Simulation summary

r2SCAN meta-GGA predicts that Be5Cl4F6 [P-4] has a magnetic moment of 0.00 μB per formula unit.

r²SCAN+rVV10 predicts that Ga2Ge2OSr2 [P63/mmc] has a magnetic moment of 0.00 μB per formula unit.

r2SCAN meta-GGA predicts that Cd4Pa3Pt2 [P-62m] (remark: the magnetic order is undecided) has a magnetic moment of 0.00 μB per formula unit.

vdW-DF3-opt2 gives rhombohedral antimony tritelluride a magnetic moment of 0.00 μB per formula unit.

r2SCAN meta-GGA gives PSU [I4mm] (remark: the magnetic order is undecided) a magnetic moment of 2.6 μB per formula unit.

r2SCAN meta-GGA gives As2LaLi3 [P-3m1] a magnetic moment of 0.00 μB per formula unit.

r²SCAN+rVV10 gives BiO4Te [Cc] a magnetic moment of 0.00 μB per formula unit.

r2SCAN meta-GGA gives NaCaP [F-43m] a magnetic moment of 0.00 μB per formula unit.

r2SCAN meta-GGA predicts that As2Ba3HgK2S2 [P-3m1] has a magnetic moment of 0.00 μB per formula unit.

r2SCAN meta-GGA gives InN2Y [P-3m1] a magnetic moment of 0.00 μB per formula unit.

DFT (PBEsol) gives BaUTe4 [C2/m] (remark: doubtful: the k-mesh, or the interpolation on it, may be too coarse) a magnetic moment of 2.00 μB per formula unit.

r2SCAN meta-GGA predicts that Th2Cu2Pb [P4/mbm] has a magnetic moment of 0.00 μB per formula unit.

rev-vdW-DF2 gives spinel CuRh2S4 [Fd-3m] a magnetic moment of 0.00 μB per formula unit.

r2SCAN meta-GGA gives AsGaTa [I4/mmm] a magnetic moment of 0.00 μB per formula unit.

PBEsol+SOC predicts that Ag2FeS4Si [Fmm2] has a magnetic moment of 0.00 μB per formula unit.

r2SCAN meta-GGA gives Ag2NY6 [P21/c] a magnetic moment of 0.00 μB per formula unit.

r2SCAN meta-GGA predicts that Ba7Hf8KN16 [P4mm] has a magnetic moment of 0.00 μB per formula unit.

DFT (PBE) gives B6Cr3Ni20 [Fm-3m] (remark: another spin order may be lower) a magnetic moment of 3.60 μB per formula unit.

r2SCAN meta-GGA predicts that Ge3La4 [I-43d] has a magnetic moment of 0.00 μB per formula unit.

r²SCAN+rVV10 predicts that Cl2NbO4U [P-1] has a magnetic moment of 0.00 μB per formula unit.

r²SCAN+rVV10 predicts that Rb3KNa2P2 [P-3m1] has a magnetic moment of 0.00 μB per formula unit.

r2SCAN meta-GGA gives La5NaO18Ti5 [R3] a magnetic moment of 0.00 μB per formula unit.

r²SCAN+rVV10 predicts that KCu2O4 [C2/m] has a magnetic moment of 1.00 μB per formula unit.

r²SCAN+rVV10 gives Tl2SnF6 [Fm-3m] a magnetic moment of 0.00 μB per formula unit.

TM gives BaSrNi2O6 [Fm-3m] (remark: doubtful; another spin order may be lower) a magnetic moment of 2.03 μB per formula unit.

r²SCAN+rVV10 predicts that niobium subnitride [P-3m1] has a magnetic moment of 0.00 μB per formula unit.

r2SCAN meta-GGA predicts that Co2Fe8Si [C2/m] has a magnetic moment of 24.65 μB per formula unit.

r2SCAN meta-GGA gives tungstic oxide [C2] a magnetic moment of 0.00 μB per formula unit.

r2SCAN meta-GGA predicts that Mn4PSi [Pnma] has a magnetic moment of 11.17 μB per formula unit.

vdW-DF gives Cu3Ti5 [P-4m2] (remark: another spin order may be lower) a magnetic moment of 0.71 μB per formula unit.

r²SCAN+rVV10 gives Sb4SeTe2 [R-3m] a magnetic moment of 0.00 μB per formula unit.

r²SCANh gives PbSn15S32 [R-3m] a magnetic moment of 0.00 μB per formula unit.